DFT-r2SCAN run on MgCuAu2 (P4/mmm, No. 123) finished: V/N = 15.9 A^3/atom
r²SCAN+rVV10 run on Y4GeSbTe2 (P2/m, No. 10) finished: V/N = 28.4 A^3/atom